## SnCu₂Au₂Sb in I4mm, No. 107
HSE results
unit cell volume (12 atoms): 222.3 Å³
volume per atom: 18.53 Å³

## MgPbS₂ in R3̄m, No. 166
LDA results
unit cell volume (hexagonal axes, Z = 3): 254.4 Å³

## Ga₂Mn₂YC in P4/mmm, No. 123
r²SCAN results
cell volume V: 89.72 Å³
number of atoms in the cell: 6
volume per atom: 14.95 Å³

## B₂NP in P4̄m2, No. 115
GGA-PBEsol results
unit cell volume (8 atoms): 68.23 Å³

## Sn2Si3C4Ge in P3m1
rev-vdW-DF2 results
volume of the unit cell: 146.0 Å³
number of formula units Z: 1
volume per atom: 14.60 Å³

## SbAlP₂ in Cm, No. 8
PET-MAD-S 1.6 (machine-learned potential) results
conventional cell volume: 398.5 Å³
number of formula units Z: 4

## AlIn₄As₂Sb₃ in Imm2, No. 44
PET-MAD-S 1.6 (machine-learned potential) results
cell volume: 620.4 Å³
number of formula units Z: 2
volume per atom: 31.02 Å³

## W2Mo in I4/mmm
MACE-MPA-0 (machine-learned potential) results
unit-cell volume (6 atoms): 95.38 Å³
volume per atom: 15.90 Å³

## C₁₀H₁₀AuN₂S₈ in P1̄, No. 2
optB88-vdW results
unit cell volume (Z = 2): 821.5 Å³

## WHfS₂Te₂ in P3m1, No. 156
rVV10 results
unit cell volume (Z = 1): 146.7 Å³

## Y3ScAl4 in P4/mmm
r2SCAN+D3(BJ)-ATM results
cell volume: 176.1 Å³
number of atoms in the cell: 8
volume per atom: 22.01 Å³

## SnFe₂V in I4/mmm, No. 139
SevenNet-l3i5 (machine-learned potential) results
remark: doubtful
unit cell volume (Z = 2): 107.3 Å³

## CdMgS₂ in P3m1, No. 156
GGA-PBE results
cell volume V: 98.23 Å³
number of atoms in the cell: 4

## Ir4RhAl5 in P4/mmm
PET-OMat-S (machine-learned potential) results
unit cell volume (10 atoms): 136.5 Å³

## Bi₂Ba₂Se₅ in P3̄m1, No. 164
r2SCAN+rVV10 results
unit cell volume (Z = 1): 286.7 Å³
volume per atom: 31.85 Å³

## SnSi₃Ge₄ in P3m1, No. 156
GGA-PBEsol results
unit cell volume (8 atoms): 183.6 Å³

## Sn6S5Se in P2/m
SevenNet-0 (machine-learned potential) results
unit cell volume: 306.6 Å³
number of formula units Z: 1

## Lu4Pd3 in I4/mmm
r2SCAN+rVV10 results
unit cell volume (14 atoms): 296.5 Å³

## SnSi₃C₂Ge₂ in P3m1, No. 156
GFN1-xTB (tight binding) results
conventional cell volume (8 atoms): 132.4 Å³

## Ag₃Pt in Pm3̄m, No. 221
r²SCAN results
unit cell volume (4 atoms): 66.51 Å³
volume per atom: 16.63 Å³

## SiO2 in P6322
GGA-PBE results
unit cell volume: 194.4 Å³
number of atoms in the cell: 12

## In₂Ta₃Hf₃ in I4mm, No. 107
SOGGA results
conventional cell volume (16 atoms): 313.5 Å³
volume per atom: 19.59 Å³

## Au₂Nb in P6/mmm, No. 191
optB88-vdW results
unit cell volume (3 atoms): 52.65 Å³
volume per atom: 17.55 Å³

## Lu₂LaN₃ in P6₃/mmc, No. 194
r²SCAN results
volume of the conventional unit cell: 175.9 Å³
number of atoms in the cell: 12
volume per atom: 14.66 Å³